Computed values

SrAl2H2 (#164) was studied in r²SCAN, where its reflectance at a wavelength of 450 nm equals 46 %, its reflectance at a wavelength of 550 nm equals 42 %, its reflectance at a wavelength of 633 nm equals 43 % and its reflectance at a wavelength of 650 nm equals 43 %. Ni20Zn3B6 (Fm-3m) was studied in r²SCAN, where its ΔEf equals -0.3 eV per atom. K2BaOsO4 (#119) was studied in r²SCAN, where its volume per atom equals 18 Å^3/atom. YZnAl (#194) was studied in r²SCAN, where its reflectance at a wavelength of 450 nm equals 36 %, its reflectance at a wavelength of 550 nm equals 42 %, its reflectance at a wavelength of 633 nm equals 51 % and its reflectance at a wavelength of 650 nm equals 53 %.